[r2SCAN + spin-orbit coupling] dehydroxylated pyrophyllite (Al2Si4O11) (P-1, #2), hole-type charge carriers (remark: The holes are so heavy that they may hop rather than move in bands, which the calculation assumes): S (600 K, doping 1e+18 cm⁻³) = 742 μV K⁻¹, S (600 K, doping 1e+19 cm⁻³) = 544 μV K⁻¹, S (600 K, doping 1e+20 cm⁻³) = 345 μV K⁻¹, S (600 K, doping 1e+21 cm⁻³) = 143 μV K⁻¹
[HSE06 + spin-orbit coupling] Li3AuS2 (Ibam, #72), hole-type charge carriers: S (600 K, doping 1e+18 cm⁻³) = 563 μV K⁻¹, S (600 K, doping 1e+19 cm⁻³) = 368 μV K⁻¹, S (600 K, doping 1e+20 cm⁻³) = 198 μV K⁻¹, S (600 K, doping 1e+21 cm⁻³) = 73 μV K⁻¹
[r2SCAN + spin-orbit coupling] ordered Ge0.3125Si0.6875 (P1, #1), conduction-band electrons (remark: The undoped crystal's own electrons and holes change the coefficient by 10 μV/K or more up to 10¹⁹ per cm³ at 900 K, and the second set's often at heavier doping and lower temperature too. Those values hang on the gap, and on giving electrons and holes the same relaxation time. r2SCAN usually makes a gap too narrow. HSE06 gives these bands a gap of 1.03 eV): S (600 K, doping 1e+18 cm⁻³) = -586 μV K⁻¹, S (600 K, doping 1e+19 cm⁻³) = -395 μV K⁻¹, S (600 K, doping 1e+20 cm⁻³) = -205 μV K⁻¹, S (600 K, doping 1e+21 cm⁻³) = -69 μV K⁻¹
[r2SCAN + spin-orbit coupling] 3R-CuInO2, conduction-band electrons (remark: The undoped crystal's own electrons and holes change the coefficient by 10 μV/K or more up to 10¹⁸ per cm³ at 600 K and up to 10¹⁹ at 900 K, and the second set's often at heavier doping and lower temperature too. Those values hang on the gap, and on giving electrons and holes the same relaxation time. r2SCAN usually makes a gap too narrow. HSE06 gives these bands a gap of 1.68 eV): S (600 K, doping 1e+18 cm⁻³) = -452 μV K⁻¹, S (600 K, doping 1e+19 cm⁻³) = -301 μV K⁻¹, S (600 K, doping 1e+20 cm⁻³) = -126 μV K⁻¹
[HSE06 + spin-orbit coupling] Rb2HgO2 (I4/mmm, #139), hole-type charge carriers: S (600 K, doping 1e+18 cm⁻³) = 815 μV K⁻¹, S (600 K, doping 1e+19 cm⁻³) = 617 μV K⁻¹, S (600 K, doping 1e+20 cm⁻³) = 420 μV K⁻¹, S (600 K, doping 1e+21 cm⁻³) = 234 μV K⁻¹
[r2SCAN + spin-orbit coupling] ordered Sr0.75Ca0.25F2 (I4/mmm, #139), hole-type charge carriers: S (600 K, doping 1e+18 cm⁻³) = 910 μV K⁻¹, S (600 K, doping 1e+19 cm⁻³) = 712 μV K⁻¹, S (600 K, doping 1e+20 cm⁻³) = 514 μV K⁻¹, S (600 K, doping 1e+21 cm⁻³) = 318 μV K⁻¹
[HSE06 + spin-orbit coupling] AgBiSCl2 (Cmcm), holes: S (600 K, doping 1e+18 cm⁻³) = 682 μV K⁻¹, S (600 K, doping 1e+19 cm⁻³) = 485 μV K⁻¹, S (600 K, doping 1e+20 cm⁻³) = 296 μV K⁻¹, S (600 K, doping 1e+21 cm⁻³) = 138 μV K⁻¹
[HSE06 + spin-orbit coupling] SrB12H12 (P31c, #159), conduction-band electrons: S (600 K, doping 1e+18 cm⁻³) = -741 μV K⁻¹, S (600 K, doping 1e+19 cm⁻³) = -543 μV K⁻¹, S (600 K, doping 1e+20 cm⁻³) = -351 μV K⁻¹, S (600 K, doping 1e+21 cm⁻³) = -185 μV K⁻¹
[HSE06 + spin-orbit coupling] MgTiIrGa (F-43m, #216), hole-type charge carriers: S (600 K, doping 1e+18 cm⁻³) = 706 μV K⁻¹, S (600 K, doping 1e+19 cm⁻³) = 508 μV K⁻¹, S (600 K, doping 1e+20 cm⁻³) = 316 μV K⁻¹, S (600 K, doping 1e+21 cm⁻³) = 161 μV K⁻¹
[r2SCAN + spin-orbit coupling] SrAg2SiSe2S2 (C2, #5), hole-type charge carriers (remark: The undoped crystal's own electrons and holes change the coefficient by 10 μV/K or more up to 10¹⁸ per cm³ at 900 K, and the second set's often at heavier doping and lower temperature too. Those values hang on the gap, and on giving electrons and holes the same relaxation time. r2SCAN usually makes a gap too narrow. HSE06 gives these bands a gap of 1.35 eV): S (600 K, doping 1e+18 cm⁻³) = 474 μV K⁻¹, S (600 K, doping 1e+19 cm⁻³) = 279 μV K⁻¹, S (600 K, doping 1e+20 cm⁻³) = 112 μV K⁻¹
[HSE06 + spin-orbit coupling] K2B6H6 (Fm-3m, #225), hole-type charge carriers (remark: The holes are so heavy that they may hop rather than move in bands, which the calculation assumes): S (600 K, doping 1e+18 cm⁻³) = 860 μV K⁻¹, S (600 K, doping 1e+19 cm⁻³) = 662 μV K⁻¹, S (600 K, doping 1e+20 cm⁻³) = 463 μV K⁻¹, S (600 K, doping 1e+21 cm⁻³) = 264 μV K⁻¹
[r2SCAN + spin-orbit coupling] Bi3SbSe6 (P2_1/m, #11), conduction-band electrons (remark: The undoped crystal's own electrons and holes change the coefficient by 10 μV/K or more up to 10¹⁸ per cm³ at 600 K and up to 10¹⁹ at 900 K, and the second set's often at heavier doping and lower temperature too. Those values hang on the gap, and on giving electrons and holes the same relaxation time. r2SCAN usually makes a gap too narrow. HSE06 gives these bands a gap of 0.86 eV): S (600 K, doping 1e+18 cm⁻³) = -515 μV K⁻¹, S (600 K, doping 1e+19 cm⁻³) = -341 μV K⁻¹, S (600 K, doping 1e+20 cm⁻³) = -156 μV K⁻¹, S (600 K, doping 1e+21 cm⁻³) = -49 μV K⁻¹
[r2SCAN + spin-orbit coupling] BaP8 (P-1), electrons (remark: The undoped crystal's own electrons and holes change the coefficient by 10 μV/K or more up to 10¹⁸ per cm³ at 900 K, and the second set's often at heavier doping and lower temperature too. Those values hang on the gap, and on giving electrons and holes the same relaxation time. r2SCAN usually makes a gap too narrow. HSE06 gives these bands a gap of 1.44 eV): S (600 K, doping 1e+18 cm⁻³) = -625 μV K⁻¹, S (600 K, doping 1e+19 cm⁻³) = -427 μV K⁻¹, S (600 K, doping 1e+20 cm⁻³) = -237 μV K⁻¹, S (600 K, doping 1e+21 cm⁻³) = -81 μV K⁻¹
[HSE06 hybrid DFT] Pr2NCl3 (Ibam, #72), conduction-band electrons: S (600 K, doping 1e+18 cm⁻³) = -699 μV K⁻¹, S (600 K, doping 1e+19 cm⁻³) = -501 μV K⁻¹, S (600 K, doping 1e+20 cm⁻³) = -305 μV K⁻¹, S (600 K, doping 1e+21 cm⁻³) = -124 μV K⁻¹
[HSE06 + spin-orbit coupling] Ba2MgF6 (I4/mmm, #139), hole-type charge carriers (remark: The holes are so heavy that they may hop rather than move in bands, which the calculation assumes): S (600 K, doping 1e+18 cm⁻³) = 860 μV K⁻¹, S (600 K, doping 1e+19 cm⁻³) = 661 μV K⁻¹, S (600 K, doping 1e+20 cm⁻³) = 463 μV K⁻¹, S (600 K, doping 1e+21 cm⁻³) = 264 μV K⁻¹
[r2SCAN + spin-orbit coupling] ordered Mg0.5Cd0.5Te (P3m1, #156), conduction-band electrons: S (600 K, doping 1e+18 cm⁻³) = -342 μV K⁻¹, S (600 K, doping 1e+19 cm⁻³) = -161 μV K⁻¹, S (600 K, doping 1e+20 cm⁻³) = -51 μV K⁻¹
[r2SCAN + spin-orbit coupling] MgZrN2 (Pnma, #62), conduction-band electrons: S (600 K, doping 1e+18 cm⁻³) = -586 μV K⁻¹, S (600 K, doping 1e+19 cm⁻³) = -389 μV K⁻¹, S (600 K, doping 1e+20 cm⁻³) = -197 μV K⁻¹, S (600 K, doping 1e+21 cm⁻³) = -63 μV K⁻¹
[HSE06 + spin-orbit coupling] HfS3 (Cmcm, #63), conduction-band electrons: S (600 K, doping 1e+18 cm⁻³) = -580 μV K⁻¹, S (600 K, doping 1e+19 cm⁻³) = -382 μV K⁻¹, S (600 K, doping 1e+20 cm⁻³) = -188 μV K⁻¹, S (600 K, doping 1e+21 cm⁻³) = -61 μV K⁻¹
[r2SCAN + spin-orbit coupling] YTeO3(NO3) (Cmce, #64), conduction-band electrons (remark: The electrons are so heavy that they may hop rather than move in bands, which the calculation assumes): S (600 K, doping 1e+18 cm⁻³) = -792 μV K⁻¹, S (600 K, doping 1e+19 cm⁻³) = -594 μV K⁻¹, S (600 K, doping 1e+20 cm⁻³) = -396 μV K⁻¹, S (600 K, doping 1e+21 cm⁻³) = -196 μV K⁻¹
[HSE06 + spin-orbit coupling] ordered Cd0.5Zn0.5Te (Cm, #8), hole-type charge carriers: S (600 K, doping 1e+18 cm⁻³) = 545 μV K⁻¹, S (600 K, doping 1e+19 cm⁻³) = 351 μV K⁻¹, S (600 K, doping 1e+20 cm⁻³) = 181 μV K⁻¹, S (600 K, doping 1e+21 cm⁻³) = 56 μV K⁻¹
[r2SCAN + spin-orbit coupling] YCuMgTe3 (P2_1/m, #11), conduction-band electrons (remark: The undoped crystal's own electrons and holes change the coefficient by 10 μV/K or more up to 10¹⁸ per cm³ at 600 K and up to 10¹⁹ at 900 K, and the second set's often at heavier doping and lower temperature too. Those values hang on the gap, and on giving electrons and holes the same relaxation time. r2SCAN usually makes a gap too narrow. HSE06 gives these bands a gap of 0.88 eV): S (600 K, doping 1e+18 cm⁻³) = -440 μV K⁻¹, S (600 K, doping 1e+19 cm⁻³) = -294 μV K⁻¹, S (600 K, doping 1e+20 cm⁻³) = -124 μV K⁻¹, S (600 K, doping 1e+21 cm⁻³) = -56 μV K⁻¹
[HSE06 + spin-orbit coupling] BiInTe3 (P2_1/m, #11), hole-type charge carriers: S (600 K, doping 1e+18 cm⁻³) = -79 μV K⁻¹, S (600 K, doping 1e+19 cm⁻³) = 145 μV K⁻¹, S (600 K, doping 1e+20 cm⁻³) = 216 μV K⁻¹, S (600 K, doping 1e+21 cm⁻³) = 80 μV K⁻¹
[HSE06 + spin-orbit coupling] GeSb4S7 (P21/m), holes: S (600 K, doping 1e+18 cm⁻³) = 632 μV K⁻¹, S (600 K, doping 1e+19 cm⁻³) = 434 μV K⁻¹, S (600 K, doping 1e+20 cm⁻³) = 244 μV K⁻¹, S (600 K, doping 1e+21 cm⁻³) = 86 μV K⁻¹
[HSE06 + spin-orbit coupling] BeAs2 (C2/c, #15), conduction-band electrons: S (600 K, doping 1e+18 cm⁻³) = -612 μV K⁻¹, S (600 K, doping 1e+19 cm⁻³) = -414 μV K⁻¹, S (600 K, doping 1e+20 cm⁻³) = -224 μV K⁻¹, S (600 K, doping 1e+21 cm⁻³) = -81 μV K⁻¹
[r2SCAN + spin-orbit coupling] PtSiSb (Pbca, #61), conduction-band electrons (remark: The undoped crystal's own electrons and holes change the coefficient by 10 μV/K or more up to 10¹⁸ per cm³ at 300 K, up to 10²⁰ at 600 K and up to 10²⁰ at 900 K, and the second set's often at heavier doping and lower temperature too. Those values, of which some even have their sign reversed, hang on the gap, and on giving electrons and holes the same relaxation time. HSE06 gives these bands a gap of 0.40 eV): S (600 K, doping 1e+18 cm⁻³) = 149 μV K⁻¹, S (600 K, doping 1e+19 cm⁻³) = 6 μV K⁻¹, S (600 K, doping 1e+20 cm⁻³) = -179 μV K⁻¹, S (600 K, doping 1e+21 cm⁻³) = -92 μV K⁻¹
[HSE06 + spin-orbit coupling] ordered CdTe0.75Se0.25 (P-43m, #215), conduction-band electrons: S (600 K, doping 1e+18 cm⁻³) = -295 μV K⁻¹, S (600 K, doping 1e+19 cm⁻³) = -126 μV K⁻¹
[HSE06 + spin-orbit coupling] BiV3O9 (C2221), electrons (remark: The electrons are so heavy that they may hop rather than move in bands, which the calculation assumes): S (600 K, doping 1e+18 cm⁻³) = -773 μV K⁻¹, S (600 K, doping 1e+19 cm⁻³) = -574 μV K⁻¹, S (600 K, doping 1e+20 cm⁻³) = -375 μV K⁻¹, S (600 K, doping 1e+21 cm⁻³) = -173 μV K⁻¹
[r2SCAN + spin-orbit coupling] CuAsS2 (Pnma), electrons (remark: The undoped crystal's own electrons and holes change the coefficient by 10 μV/K or more up to 10¹⁹ per cm³ at 600 K and up to 10²⁰ at 900 K, and the second set's often at heavier doping and lower temperature too. Those values hang on the gap, and on giving electrons and holes the same relaxation time. r2SCAN usually makes a gap too narrow): S (600 K, doping 1e+18 cm⁻³) = -347 μV K⁻¹, S (600 K, doping 1e+19 cm⁻³) = -437 μV K⁻¹, S (600 K, doping 1e+20 cm⁻³) = -258 μV K⁻¹, S (600 K, doping 1e+21 cm⁻³) = -59 μV K⁻¹
[HSE06 + spin-orbit coupling] MgPtF6 (R-3, #148), conduction-band electrons: S (600 K, doping 1e+18 cm⁻³) = -826 μV K⁻¹, S (600 K, doping 1e+19 cm⁻³) = -628 μV K⁻¹, S (600 K, doping 1e+20 cm⁻³) = -429 μV K⁻¹, S (600 K, doping 1e+21 cm⁻³) = -232 μV K⁻¹
[r2SCAN + spin-orbit coupling] KAuSe2 (P4/mbm, #127), conduction-band electrons (remark: The undoped crystal's own electrons and holes change the coefficient by 10 μV/K or more up to 10¹⁹ per cm³ at 900 K, and the second set's often at heavier doping and lower temperature too. Those values hang on the gap, and on giving electrons and holes the same relaxation time. r2SCAN usually makes a gap too narrow. HSE06 gives these bands a gap of 1.60 eV): S (600 K, doping 1e+18 cm⁻³) = -749 μV K⁻¹, S (600 K, doping 1e+19 cm⁻³) = -552 μV K⁻¹, S (600 K, doping 1e+20 cm⁻³) = -354 μV K⁻¹, S (600 K, doping 1e+21 cm⁻³) = -165 μV K⁻¹
[HSE06 + spin-orbit coupling] ordered Ag2Te0.75Se0.25 (P1, #1), hole-type charge carriers: S (600 K, doping 1e+18 cm⁻³) = 528 μV K⁻¹, S (600 K, doping 1e+19 cm⁻³) = 425 μV K⁻¹, S (600 K, doping 1e+20 cm⁻³) = 231 μV K⁻¹, S (600 K, doping 1e+21 cm⁻³) = 65 μV K⁻¹
[r2SCAN + spin-orbit coupling] BaZrO3 (I4/mcm, #140), hole-type charge carriers: S (600 K, doping 1e+18 cm⁻³) = 819 μV K⁻¹, S (600 K, doping 1e+19 cm⁻³) = 621 μV K⁻¹, S (600 K, doping 1e+20 cm⁻³) = 423 μV K⁻¹, S (600 K, doping 1e+21 cm⁻³) = 227 μV K⁻¹